DFT results

OFR2 run on Sn3Ge7 [No. 119] finished: density of states N(E) averaged over approximately E_F ± 0.2 eV = 0.084 states/eV per atom
HSE06 run on In2GaAsBi2 [Cm] finished: calculated band gap = 0.00 eV
r2SCAN run on PtIr5Hf2 [No. 55] finished: electronic density of states at the Fermi level N(E_F) = 0.48 per eV per atom
r2SCAN with HSE06's shift run on In2O3-Al2O3-ZnO glass (molar ratio 57.9:17.5:24.6) (remark: a learned potential made the glass) finished: n(633 nm) = 2.042
HSE06 run on CuNiScMg [No. 216] finished: density of states N(E) averaged over approximately E_F ± 0.2 eV = 0.574 states/eV per atom, average Fermi velocity = 6.246 10⁵ m/s
r2SCAN run on Rh5Ba2B4 [No. 69] finished: volume = 15.1 Å³ per atom
r2SCAN run on LiFeIr3Al [Amm2] finished: shear modulus = 120 GPa, Young's modulus = 303 GPa
r2SCAN+U ΔSCF, scaled to measurement run on La2LuAlSi2O10 [P-1] finished: position of the lowest-energy 4f-5d absorption band of trivalent cerium = 3.74 eV
HSE06 run on Al3InLa4N8 [No. 152] finished: formation energy from the elements = -1.22 eV atom⁻¹
r2SCAN+U shifted to the HSE06 gap run on SnCrF4 [No. 15] finished: refractive index along the b axis at 589 nm = 1.78, index of refraction at 589 nm along a principal axis tilted 32° from a = 1.79, principal refractive index at 589 nm (axis inclined 11° to c) = 1.90
rMS-RPBEl run on NbTa3Hf3C7 [No. 1], neutral niobium antisite on the hafnium site (Nb_Hf) (site 1 of 3), supercell size: 28 atoms, reference: pure elements (remark: doubtful: it includes the strain energy of another functional's geometry) finished: E_f = 1.00 eV
r2SCAN+rVV10 run on AuAgTe2S2 [No. 13] finished: optical absorption per unit volume of a small spherical particle in water between 400 and 700 nm = 15 μm²/μm³, optical absorption per unit volume of a small spherical particle in water between 700 and 1350 nm = 4.3 μm²/μm³
r2SCAN run on Zr3PuCa4N8 [No. 166] finished: volume = 13.7 Å³ per atom
r2SCAN run on La2Pd4Ge3Sb [P-4m2] finished: interband part of Im ε(ω) at a photon energy of 0.5 eV = 62, interband part of Im ε(ω) at a photon energy of 0.75 eV = 39, interband part of Im ε(ω) at a photon energy of 1 eV = 27, interband part of Im ε(ω) at a photon energy of 1.25 eV = 20, interband part of Im ε(ω) at a photon energy of 1.5 eV = 17, interband part of Im ε(ω) at a photon energy of 2 eV = 12
r2SCAN + spin-orbit coupling run on C4H14F5N2Sc [Ibam], electrons finished: thermopower at 900 K for a doping level of 1e+18 cm⁻³ = -831 uV/K, thermopower at 900 K for a doping level of 1e+19 cm⁻³ = -633 uV/K, thermopower at 900 K for a doping level of 1e+20 cm⁻³ = -434 uV/K, thermopower at 900 K for a doping level of 1e+21 cm⁻³ = -232 uV/K
r2SCAN run on PdNiSn4 [R-3m] finished: formation energy from the elements = -0.23 eV atom⁻¹
SevenNet-l3i5 (machine-learned potential) run on Hf2LaMg3 [No. 123] finished: volume = 24.3 Å³ per atom
rVV10 run on Hf2SnS3Se3 [R3], on the lattice of Hf2TiS3Se3 (remark: without LO-TO splitting) finished: top zone-centre optical mode = 318 cm⁻¹
HSE06 run on AlGaK2TeSe3 [No. 65] finished: calculated smallest valence-to-conduction band separation at the same k-point = 2.84 eV, calculated band-gap energy (incl. SOC) = 2.74 eV, mass density = 3.95 g/cm³, E_hull (compound itself excluded from the hull) = 45 meV/atom
BLYP run on Ge3Pb4C3 [No. 160] finished: calculated band gap = 0.00 eV
r2SCAN run on RhZnCa2O6 [No. 14] finished: elastic stiffness C46 = 2.0 GPa
r2SCAN run on PdIrHf2 [No. 63] finished: electronic density of states at the Fermi level N(E_F) = 0.56 per eV per atom
HISS run on RhNbO4 [P2/c], (001) surface, 7.7 Å film finished: E_vac − E_CBM = 4.93 eV
r2SCAN+rVV10 run on Sr3Zn2As4 [C2/m] finished: real dielectric function ε_1(633 nm) = 13, imaginary part of the dielectric function at 633 nm = 2.4